We ran r²SCAN+rVV10 on tetragonal GdTe₂O₅Cl in I4/mmm and found that its largest atomic moment is 6.93 μB, its magnetisation is 0.00 T and its lead of parallel spins over the best other order is -1 meV per magnetic atom.
When tetragonal Mn₂VF₆ in P4₂/mnm is calculated with r²SCAN+U, the largest atomic moment is 4.26 μB, the magnetisation is 0.00 T and the lead of parallel spins over the best other order is -12 meV per magnetic atom.
We ran r²SCAN+D4 on monoclinic ZrTe₂I₂ in Cm and found that its density is 4.99 g/cm³.
When trigonal KSbO₃ in P3̄1m is calculated with DFT (r2SCAN), the net magnetic moment is 0.00 μB/atom.
We ran DFT-PBEsol on tetragonal Y₅Se₄ in I4/m (wavelength: 633, thickness: 10) and found that its least plasma energy over polarisations is 3.22 eV, its reflectance at 633 nm is 57 %, its plasmonic quality −ε1/ε2 at 633 nm is 0.62, its lightness L* is 75, its redness a* is 3 and its yellowness b* is 8.
We ran SevenNet-0 (machine-learned potential) on body-centered cubic Rb (+1.6% equibiaxial strain in (001), other strain components zero) (remark: doubtful: the cell may not be fully relaxed) and found that its energy relative to the unstrained cell is 0.000 meV/atom and its mean in-plane stress, positive in tension is 0.000 GPa.
We ran DFT-PBEsol on tetragonal Ag₂AuIn₆ in I4/mmm and found that its volume is 23.5 Å³/atom.
When triclinic Si₅B₂O₁₃ in P1 is calculated with DFT (r2SCAN), the electronic permittivity is 2.25.